Simulation summary

| Formula | Space group | Functional | Result |
|---|---|---|---|
| In2Al5As4Sb3 | R3m | MACE-MPA-0 (machine-learned potential) | unit-cell volume (hexagonal axes, Z = 3) 1156 Å³ |
| TiNb2Pt | Ama2 | LDA | unit cell volume 257.4 Å³; number of atoms in the cell 16 |
| tetragonal Tl$_{2}$WCl$_{6}$ | I4/mmm, tetragonal | r2SCAN+U+rVV10 | unit-cell volume (Z = 2) 470.0 Å³ |
| PF3 | Ama2 | HSE06+D3(BJ) | unit-cell volume (16 atoms) 295.6 Å³ |